Computed values

formula  space group  functional  ΔH<sub>mix</sub> relative to Ba<sub>2</sub>SrIn<sub>2</sub>As<sub>4</sub> (C2/m) and Ba<sub>2</sub>SrIn<sub>2</sub>P<sub>4</sub> (C2/m) [meV atom⁻¹]
Ba<sub>2</sub>SrIn<sub>2</sub>As<sub>3</sub>P  #8  SOGGA  4.038